Calculations on VFe2C (space group Pna21, No. 33) with PBEsol+DMFT yield an electronic specific heat coefficient of 15.924 mJ/(mol K²).
With r2SCAN+rVV10, we obtain for C12H18BaN8O10 (space group C2) a vib. entropy (50 K) of 74 J/(mol K), a vib. entropy (100 K) of 201 J/(mol K), a vib. entropy (200 K) of 407 J/(mol K), a vib. entropy (298 K) of 578 J/(mol K), a vib. entropy (600 K) of 1014 J/(mol K) and a vib. entropy (1000 K) of 1460 J/(mol K).
With r2SCAN, harmonic, at constant volume, we obtain for Pt8In2P (space group P4/mmm, No. 123) a lattice specific heat at 298 K in the harmonic approximation (r2SCAN) of 264 J/(mol K).
Measurements on Sm (α, R-3m) find a Sommerfeld coefficient of 8.1 mJ/(mol K²) and a density of 7520 kg/m³, or 7.52 g/cm³ (293 K). Calculations on Sm (space group Fm-3m) with r²SCAN yield a D(E_F) of 1.24 per eV per atom, a band-structure Sommerfeld coefficient γ_band of 2.92 mJ/(mol K²) and a density ρ of 7.39 g/cm³.
Calculations on MgIr4Sn6 (space group I-42m, No. 121) with r²SCAN yield an energy above the hull (EAH) of 23 meV atom⁻¹, a cohesive energy (E_coh) of 4.83 eV atom⁻¹, a D(E_F) of 0.18 per eV per atom, a band-structure Sommerfeld coefficient γ_band of 4.5 mJ/(mol K²), a density ρ of 10.76 g/cm³ and a formation energy per atom including spin-orbit coupling of -0.288 eV atom⁻¹.
Calculations on Sr3ZnPdO6 (space group R-3c, No. 167) with r²SCAN yield a heat capacity at constant volume (50 K) of 43 J/(mol K), a heat capacity at constant volume (100 K) of 113 J/(mol K), a heat capacity at constant volume (200 K) of 192 J/(mol K), a heat capacity at constant volume (298 K) of 228 J/(mol K), a heat capacity at constant volume (600 K) of 261 J/(mol K) and a heat capacity at constant volume (1000 K) of 270 J/(mol K).
With r²SCAN, we obtain for PdPt9Cu2 (space group P4/mmm, No. 123) an energy above the hull (EAH) of 0.0 meV atom⁻¹, a cohesive energy (E_coh) of 5.36 eV atom⁻¹, a D(E_F) of 0.89 per eV per atom, a band-structure Sommerfeld coefficient γ_band of 25.1 mJ/(mol K²), a density ρ of 18.77 g/cm³ and a formation energy per atom including spin-orbit coupling of -0.096 eV atom⁻¹.
Calculations on ZrPtZn (space group Pnma) with r²SCAN yield an energy above the hull (EAH) of 38 meV atom⁻¹, a cohesive energy (E_coh) of 5.16 eV atom⁻¹, a D(E_F) of 0.52 per eV per atom, a band-structure Sommerfeld coefficient γ_band of 3.69 mJ/(mol K²), a density ρ of 11.18 g/cm³ and a formation energy per atom including spin-orbit coupling of -0.874 eV atom⁻¹.
With PBEsol+DMFT, we obtain for NbHfS4 (space group P-6m2, No. 187) an electronic specific heat coefficient of 9.132 mJ/(mol K²).
Calculations on Ni2Rh2Zn (space group C2/m, No. 12) with r²SCAN yield an energy above the hull (EAH) of 66 meV atom⁻¹, a cohesive energy (E_coh) of 4.44 eV atom⁻¹, a D(E_F) of 0.82 per eV per atom, a band-structure Sommerfeld coefficient γ_band of 9.70 mJ/(mol K²) and a density ρ of 10.35 g/cm³.
With r²SCAN, we obtain for amorphous Fe-Co-B-C (21 at.% Co, 17 at.% B and 5 at.% C, balance Fe) (remark: a learned potential made the glass) a lattice vibrational entropy at room temperature of 3.03 k_B per atom and a zero-point vibrational energy (ZPVE) of 49.5 meV atom⁻¹.
With PBEsol, we obtain for CdInPTe (space group R3m) a minimum optical phonon frequency ω_min at the Γ point (imaginary modes negative) of 36.29 1/cm, an average linear thermal expansion coefficient at room temperature of 5.142 ppm/K, an average Grüneisen parameter at room temperature of 0.594, a Cp (300 K) of 94.64 J/(mol K) and an entropy at 298.15 K of 159.48 J/(mol K).
With PBEsol, we obtain for MoPt (space group Pmma) a minimum optical phonon frequency ω_min at the Γ point (imaginary modes negative) of 97.22 1/cm, an average linear thermal expansion coefficient at room temperature of 6.522 ppm/K, an average Grüneisen parameter at room temperature of 2.234, a Cp (300 K) of 48.72 J/(mol K) and an entropy at 298.15 K of 65.26 J/(mol K).
Calculations on Mg30NiVO32 (space group P4/mmm, No. 123) with r2SCAN+U yield a vib. entropy (50 K) of 6 J/(mol K), a vib. entropy (100 K) of 90 J/(mol K), a vib. entropy (200 K) of 467 J/(mol K), a vib. entropy (298 K) of 870 J/(mol K), a vib. entropy (600 K) of 1818 J/(mol K) and a vib. entropy (1000 K) of 2592 J/(mol K).
With PET-OMAD-S (machine-learned potential), we obtain for CoAl4 (space group I4/mmm, No. 139) a minimum optical phonon frequency ω_min at the Γ point (imaginary modes negative) of 85.31 1/cm, an average linear thermal expansion coefficient at room temperature of 15.79 ppm/K, an average Grüneisen parameter at room temperature of 1.790, a Cp (300 K) of 114.15 J/(mol K) and an entropy at 298.15 K of 122.75 J/(mol K).
Calculations on Fe2AlSi (space group P4/mmm, No. 123) with r²SCAN yield an energy above the hull (EAH) of 44 meV atom⁻¹, a cohesive energy (E_coh) of 4.63 eV atom⁻¹, a D(E_F) of 0.63 per eV per atom, a band-structure Sommerfeld coefficient γ_band of 5.96 mJ/(mol K²) and a density ρ of 6.47 g/cm³.